Calculated properties

| Formula | Space group | Functional | Result | experiment |
|---|---|---|---|---|
| NiCuAl | Pnma, No. 62 | r2SCAN meta-GGA | unscreened Drude ħω_p 5.79 eV; unscreened plasma energy (minimum over polarisation directions) 4.70 eV; lowest bulk plasmon energy 17.12 eV; −ε1/ε2 at 633 nm 0.34; solar energy absorption of an opaque layer 36 %; fraction of daylight transmitted by a 10-nm-thick film 30 % | - |
| Ta | P63/mmc, No. 194 | r2SCAN meta-GGA | unscreened Drude ħω_p 2.76 eV; unscreened plasma energy (minimum over polarisation directions) 2.42 eV; lowest bulk plasmon energy 21.44 eV; solar energy absorption of an opaque layer 39 %; fraction of daylight transmitted by a 10-nm-thick film 12 %; hyperbolic bandwidth 0.00 eV | Ta (Im-3m): plasma energy = 6.2 eV |